First-principles data

Compound; Symmetry; Functional; Result
RbTl2TaF8; P2/m; r2SCAN; "energy above hull 87 meV/atom; cohesive energy 4.57 eV/atom; density 5.35 g/cm³; formation energy with spin-orbit coupling -2.882 eV/atom"
Ag2 Cd1 O4 Si1; I-4; r2SCAN; "energy above hull 73 meV/atom; cohesive energy 4.32 eV/atom; density 6.56 g/cm³"